DFT results

Crystal, Functional, Result
P63/mmc Tc(0001) on C2/c Ta2O5(100), r²SCAN+rVV10, shortest distance across 2.11 Å; interface dipole -0.04 eV
orthorhombic Ca₂Si(100)/cubic Si(111) interface, r²SCAN+rVV10, shortest distance across 2.48 Å